| formula | space group | functional | result |
|---|---|---|---|
| Rb$_{2}$Cu$_{2}$PuSe$_{4}$ | C2/m | r²SCAN+rVV10 | electron density of states mass 8.4 m_e; effective density of conduction states at 300 K 6.1e+20 per cm³; distance to the next conduction band of its spin 0.04 eV; hole mass 1.5 m_e; hole density of states mass 3.8 m_e; effective density of valence states at 300 K 1.9e+20 per cm³ |
| MgFeTiO$_{4}$ | P4$_{1}$ | r²SCAN+U | electron density of states mass 4.1 m_e; effective density of conduction states at 300 K 2.1e+20 per cm³; distance to the next conduction band of its spin 0.00 eV; hole mass 50 m_e; hole density of states mass 19 m_e; effective density of valence states at 300 K 2.1e+21 per cm³ |
| C$_{16}$H$_{12}$ClN$_{3}$S | P$\bar{1}$ | r²SCAN+rVV10 | electron density of states mass 9.7 m_e; effective density of conduction states at 300 K 7.5e+20 per cm³; distance to the next conduction band 0.02 eV; hole mass 3.1 m_e; hole density of states mass 4.0 m_e; effective density of valence states at 300 K 2e+20 per cm³ |
| K$_{2}$Tl$_{3}$GaBr$_{6}$ | C2/m | r²SCAN+rVV10 | electron density of states mass 0.75 m_e; effective density of conduction states at 300 K 1.6e+19 per cm³; distance to the next conduction band 0.47 eV; hole mass 0.68 m_e; hole density of states mass 1.7 m_e; effective density of valence states at 300 K 5.5e+19 per cm³ |
| C22H10F6 | P21/c | r²SCAN+rVV10 | electron density of states mass 8.6 m_e; effective density of conduction states at 300 K 6.4e+20 per cm³; distance to the next conduction band 0.00 eV; hole mass 2.9 m_e; hole density of states mass 3.5 m_e; effective density of valence states at 300 K 1.7e+20 per cm³ |
| C8H18Cl4Si2 | P-1 | r²SCAN+rVV10 | electron density of states mass 3.6 m_e; effective density of conduction states at 300 K 1.7e+20 per cm³; distance to the next conduction band 0.21 eV; hole mass 2.6 m_e; hole density of states mass 4.5 m_e; effective density of valence states at 300 K 2.4e+20 per cm³ |
| MnTe$_{2}$S$_{6}$ | C2/m | r²SCAN+rVV10 | electron density of states mass 6.7 m_e; effective density of conduction states at 300 K 4.3e+20 per cm³; distance to the next conduction band of its spin 0.41 eV; hole mass 0.40 m_e; hole density of states mass 0.54 m_e; effective density of valence states at 300 K 1e+19 per cm³ |
| MgUF$_{6}$ | Fm$\bar{3}$m | r²SCAN+U | electron density of states mass 16 m_e; effective density of conduction states at 300 K 1.6e+21 per cm³; distance to the next conduction band of its spin 0.00 eV; distance to the conduction bottom of the other spin 0.68 eV; hole density of states mass 16 m_e; effective density of valence states at 300 K 1.7e+21 per cm³ |
| Na$_{3}$TiF$_{7}$ | Cm | DFT (r2SCAN) | electron density of states mass 28 m_e; effective density of conduction states at 300 K 3.7e+21 per cm³; distance to the next conduction band 0.00 eV; hole mass 8.2 m_e; hole density of states mass 6.7 m_e; effective density of valence states at 300 K 4.3e+20 per cm³ |
| Ta$_{2}$O$_{2}$(SO$_{4}$)$_{3}$ | Pna2$_{1}$ | DFT (r2SCAN) | electron density of states mass 15 m_e; effective density of conduction states at 300 K 1.5e+21 per cm³; distance to the next conduction band 0.00 eV; hole mass 33 m_e; hole density of states mass 18 m_e; effective density of valence states at 300 K 2e+21 per cm³ |
| C$_{16}$H$_{19}$BrO$_{3}$ | P$\bar{1}$ | r²SCAN+rVV10 | electron density of states mass 12 m_e; effective density of conduction states at 300 K 1e+21 per cm³; distance to the next conduction band 0.12 eV; hole mass 11 m_e; hole density of states mass 11 m_e; effective density of valence states at 300 K 9.8e+20 per cm³ |
| NaYb(CO$_{3}$)$_{2}$ | Pmc2$_{1}$ | DFT (r2SCAN) | electron density of states mass 15 m_e; effective density of conduction states at 300 K 1.5e+21 per cm³; distance to the next conduction band of its spin 0.00 eV; hole mass 3.9 m_e; hole density of states mass 6.9 m_e; effective density of valence states at 300 K 4.6e+20 per cm³ |
| InSb$_{3}$Te$_{6}$ | P2$_{1}$/m | r²SCAN+rVV10 | electron density of states mass 0.26 m_e; effective density of conduction states at 300 K 3.4e+18 per cm³; distance to the next conduction band 0.17 eV; hole mass 0.84 m_e; hole density of states mass 2.0 m_e; effective density of valence states at 300 K 7e+19 per cm³ |
| BiUTiO6 | P-31c | r²SCAN+U | electron density of states mass 2.9 m_e; effective density of conduction states at 300 K 1.2e+20 per cm³; distance to the next conduction band of its spin 0.02 eV; distance to the conduction bottom of the other spin 0.13 eV; hole mass 36 m_e; hole density of states mass 19 m_e |